Computed values

When the Ti-Hf-Ni-Pt compound TiHf₅NiPt in Pmm2, orthorhombic is calculated with DFT (PBEsol), the cell volume V (Z = 1) is 144.7 Å³.
We ran r²SCAN+U on rubidium manganese oxide (RbMn₃O₈) in C2/m, monoclinic and found that its volume of the conventional unit cell (24 atoms) is 346.8 Å³.
When Cu2CdSiTeSe3 in Cm is calculated with r2SCAN meta-GGA, the unit cell volume is 379.7 Å³ and the number of atoms in the cell is 16.
We ran r²SCAN+rVV10 on palladium bismuth sulfide (Pd₅BiS₂) in I4/mmm, tetragonal and found that its unit cell volume is 284.3 Å³ and its number of formula units Z is 2.
We ran DFT (PBEsol) on Cu₂HgGeSe₃Te in Amm2, orthorhombic and found that its unit cell volume is 773.2 Å³ and its number of formula units Z is 4.
We ran optB86b-vdW on radium nickel bromide (RaNiBr₆) in R-3m, rhombohedral and found that its cell volume V (hexagonal axes) is 686.7 Å³ and its number of formula units Z is 3.
We ran PET-OMAD-S (machine-learned potential) on scandium zirconium nitride (ScZrN) in P3m1, trigonal and found that its unit cell volume (Z = 1) is 47.12 Å³ and its volume per atom is 15.71 Å³.
We ran r2SCAN meta-GGA on the Ca-Ag-Zn compound Ca₃Ag₃Zn₈ in Immm, orthorhombic and found that its cell volume V is 528.1 Å³ and its number of formula units Z is 2.
When tin lead selenide (SnPb₃Se₄) in C2/m, monoclinic is calculated with rVV10, the cell volume V is 1023 Å³, the number of atoms in the cell is 32 and the volume per atom is 31.96 Å³.
When lithium bismuth selenide (Li₃BiSe₄) in Cmmm, orthorhombic is calculated with HSEsol, the cell volume (16 atoms) is 323.4 Å³.
When lanthanum chloride (LaCl₃) in Cmcm, orthorhombic is calculated with r2SCAN meta-GGA, the unit cell volume (Z = 4) is 425.4 Å³ and the volume per atom is 26.59 Å³.
We ran rSCAN on scandium nickel rhodium silicide (ScNiRhSi₂) in I-4m2, tetragonal and found that its volume of the unit cell is 145.4 Å³, its number of formula units Z is 2 and its volume per atom is 14.54 Å³.